Calculated properties

[r²SCAN] hexagonal CaAg₆Al₄ in P-6m2: energy above the convex hull = 78 meV/atom, cohesive energy per atom = 3.18 eV/atom, density of states at the Fermi energy = 0.35 per eV per atom, Sommerfeld constant without mass enhancement = 9.1 mJ/(mol K²), density = 6.46 g/cm³
[r²SCAN] tetragonal TaNbMnRu in P4mm: energy above the convex hull = 63 meV/atom, cohesive energy per atom = 6.18 eV/atom, density of states at the Fermi energy = 0.44 per eV per atom, Sommerfeld constant without mass enhancement = 4.20 mJ/(mol K²), density = 11.95 g/cm³, formation energy per atom including spin-orbit coupling = -0.206 eV/atom
[r²SCAN] orthorhombic Zr₄C₂Sb in Cmcm: energy above the convex hull = 68 meV/atom, cohesive energy per atom = 6.65 eV/atom, density of states at the Fermi energy = 0.29 per eV per atom, Sommerfeld constant without mass enhancement = 4.83 mJ/(mol K²), density = 7.00 g/cm³, formation energy per atom including spin-orbit coupling = -0.863 eV/atom
[r²SCAN] Sc5IrZn4 in P4/mmm: energy above the convex hull = 19 meV/atom, cohesive energy per atom = 3.87 eV/atom, density of states at the Fermi energy = 0.68 per eV per atom, Sommerfeld constant without mass enhancement = 16.1 mJ/(mol K²), density = 6.24 g/cm³, formation energy per atom including spin-orbit coupling = -0.551 eV/atom
[r²SCAN] CaCu3Co4O12 in Im-3: energy above the convex hull = 12 meV/atom, cohesive energy per atom = 4.60 eV/atom, density of states at the Fermi energy = 0.48 per eV per atom, Sommerfeld constant without mass enhancement = 22.6 mJ/(mol K²), density = 6.21 g/cm³
[r²SCAN] cubic Cr₄RuPd in F-43m: energy above the convex hull = 307 meV/atom, cohesive energy per atom = 3.80 eV/atom, density of states at the Fermi energy = 0.53 per eV per atom, Sommerfeld constant without mass enhancement = 7.50 mJ/(mol K²), density = 9.37 g/cm³
[r²SCAN] monoclinic Ca₄RhIr in C2/c: energy above the convex hull = 20 meV/atom, cohesive energy per atom = 3.83 eV/atom, density of states at the Fermi energy = 0.39 per eV per atom, Sommerfeld constant without mass enhancement = 5.46 mJ/(mol K²), density = 4.84 g/cm³, formation energy per atom including spin-orbit coupling = -0.322 eV/atom
[r²SCAN+rVV10] monoclinic Ba₃SiF in C2/m: energy above the convex hull = 96 meV/atom, cohesive energy per atom = 3.93 eV/atom, density of states at the Fermi energy = 0.32 per eV per atom, Sommerfeld constant without mass enhancement = 3.75 mJ/(mol K²), density = 4.18 g/cm³
[r²SCAN] monoclinic NiAl₄ in C2/c: energy above the convex hull = 94 meV/atom, cohesive energy per atom = 4.04 eV/atom, density of states at the Fermi energy = 0.32 per eV per atom, Sommerfeld constant without mass enhancement = 3.80 mJ/(mol K²), density = 3.72 g/cm³
[r²SCAN] orthorhombic SrRh₂Zn₃ in Cmcm: energy above the convex hull = 0.0 meV/atom, cohesive energy per atom = 3.30 eV/atom, density of states at the Fermi energy = 0.36 per eV per atom, Sommerfeld constant without mass enhancement = 5.04 mJ/(mol K²), density = 7.33 g/cm³
[r²SCAN] NiPd2B in Pmma: energy above the convex hull = 98 meV/atom, cohesive energy per atom = 4.92 eV/atom, density of states at the Fermi energy = 0.44 per eV per atom, Sommerfeld constant without mass enhancement = 4.16 mJ/(mol K²), density = 10.14 g/cm³
[r²SCAN] monoclinic Mg₂Ag₃Sn in P2/m: energy above the convex hull = 53 meV/atom, cohesive energy per atom = 2.65 eV/atom, density of states at the Fermi energy = 0.23 per eV per atom, Sommerfeld constant without mass enhancement = 3.18 mJ/(mol K²), density = 7.13 g/cm³, formation energy per atom including spin-orbit coupling = -0.102 eV/atom
[r²SCAN] orthorhombic YNiGaAl₃ in Cmcm: energy above the convex hull = 42 meV/atom, cohesive energy per atom = 4.32 eV/atom, density of states at the Fermi energy = 0.32 per eV per atom, Sommerfeld constant without mass enhancement = 4.50 mJ/(mol K²), density = 4.86 g/cm³
[r²SCAN] tetragonal BaZn₂Al₂ in I4/mmm: energy above the convex hull = 52 meV/atom, cohesive energy per atom = 2.66 eV/atom, density of states at the Fermi energy = 0.46 per eV per atom, Sommerfeld constant without mass enhancement = 5.45 mJ/(mol K²), density = 4.69 g/cm³
[r²SCAN] W5Al in Cmmm: energy above the convex hull = 96 meV/atom, cohesive energy per atom = 7.20 eV/atom, density of states at the Fermi energy = 0.42 per eV per atom, Sommerfeld constant without mass enhancement = 5.94 mJ/(mol K²), density = 16.68 g/cm³, formation energy per atom including spin-orbit coupling = 0.045 eV/atom
[r²SCAN] tetragonal La₄Ag₃Si in P4/mmm: energy above the convex hull = 63 meV/atom, cohesive energy per atom = 3.98 eV/atom, density of states at the Fermi energy = 0.76 per eV per atom, Sommerfeld constant without mass enhancement = 14.40 mJ/(mol K²), density = 6.90 g/cm³
[r²SCAN] tetragonal La₂Pd₄Zn₃Sn in P-4m2: energy above the convex hull = 55 meV/atom, cohesive energy per atom = 3.90 eV/atom, density of states at the Fermi energy = 0.57 per eV per atom, Sommerfeld constant without mass enhancement = 13.4 mJ/(mol K²), density = 8.35 g/cm³, formation energy per atom including spin-orbit coupling = -0.707 eV/atom
[r²SCAN] CrAg7 in Fm-3m: energy above the convex hull = 85 meV/atom, cohesive energy per atom = 2.86 eV/atom, density of states at the Fermi energy = 0.26 per eV per atom, Sommerfeld constant without mass enhancement = 4.96 mJ/(mol K²), density = 9.73 g/cm³
[r²SCAN] tetragonal Sc₂Cr₂Ge₂C in I4/mmm: energy above the convex hull = 0.0 meV/atom, cohesive energy per atom = 4.90 eV/atom, density of states at the Fermi energy = 0.57 per eV per atom, Sommerfeld constant without mass enhancement = 9.45 mJ/(mol K²), density = 5.32 g/cm³
[r²SCAN] Sr3Zn2In9 in Immm: energy above the convex hull = 53 meV/atom, cohesive energy per atom = 2.52 eV/atom, density of states at the Fermi energy = 0.37 per eV per atom, Sommerfeld constant without mass enhancement = 12.2 mJ/(mol K²), density = 6.38 g/cm³
[r²SCAN] triclinic Ni₂Zn₁₃ in P-1: energy above the convex hull = 64 meV/atom, cohesive energy per atom = 1.98 eV/atom, density of states at the Fermi energy = 0.26 per eV per atom, Sommerfeld constant without mass enhancement = 9.2 mJ/(mol K²), density = 7.80 g/cm³
[r²SCAN] orthorhombic La₂Pd₅Cu₅ in Pmmm: energy above the convex hull = 7 meV/atom, cohesive energy per atom = 4.49 eV/atom, density of states at the Fermi energy = 0.37 per eV per atom, Sommerfeld constant without mass enhancement = 10.4 mJ/(mol K²), density = 9.24 g/cm³
[r²SCAN+rVV10] orthorhombic Sr₃In₄Bi₄ in Immm: energy above the convex hull = 67 meV/atom, cohesive energy per atom = 2.97 eV/atom, density of states at the Fermi energy = 0.26 per eV per atom, Sommerfeld constant without mass enhancement = 6.8 mJ/(mol K²), density = 7.11 g/cm³, formation energy per atom including spin-orbit coupling = -0.536 eV/atom
[r²SCAN] orthorhombic WMo₂ in Cmcm: energy above the convex hull = 9 meV/atom, cohesive energy per atom = 6.41 eV/atom, density of states at the Fermi energy = 0.53 per eV per atom, Sommerfeld constant without mass enhancement = 3.72 mJ/(mol K²), density = 13.22 g/cm³, formation energy per atom including spin-orbit coupling = 0.012 eV/atom